r2SCAN meta-GGA run on amorphous ZrO2/InGaAs2 interface (remark: a learned potential made the glass; this method failed its lab check) finished: insulator density = 5.262 g/cc, ε∞ of the gate dielectric = 4.525
r2SCAN meta-GGA run on amorphous Ga0.7Y0.3O1.5/GaN interface (remark: a learned potential made the glass) finished: insulator density = 4.977 g/cc, ε∞ of the gate dielectric = 3.458
r2SCAN meta-GGA run on amorphous Ga2Si2O7/ML WSe2 interface (remark: a learned potential made the glass; this method failed its lab check) finished: insulator density = 3.171 g/cc, ε∞ of the gate dielectric = 2.478
r2SCAN meta-GGA run on amorphous Sn0.6Zr0.4O2/GaP interface (remark: a learned potential made the glass; this method failed its lab check) finished: insulator density = 5.544 g/cc, ε∞ of the gate dielectric = 3.980
r2SCAN meta-GGA run on amorphous Si1O0.8N0.8 on 4H-SiC (remark: a learned potential made the glass) finished: insulator density = 2.49 g/cc, ε∞ of the gate dielectric = 2.88
r2SCAN meta-GGA run on amorphous Si0.7Sr0.3O1.7/InAs interface (remark: a learned potential made the glass; this method failed its lab check) finished: insulator density = 2.895 g/cc, ε∞ of the gate dielectric = 2.362
r2SCAN meta-GGA run on amorphous Dy0.9Al0.1O1.5 on GaN (remark: a learned potential made the glass) finished: insulator density = 7.736 g/cc, ε∞ of the gate dielectric = 3.691
r2SCAN meta-GGA run on amorphous Si0.6Zn0.4O1.6/4H-SiC interface (remark: a learned potential made the glass) finished: insulator density = 3.033 g/cc, ε∞ of the gate dielectric = 2.444
r2SCAN meta-GGA run on amorphous Be0.8Ti0.2O1.2/InGaAs2 interface (remark: a learned potential made the glass; this method failed its lab check) finished: insulator density = 2.652 g/cc, ε∞ of the gate dielectric = 3.164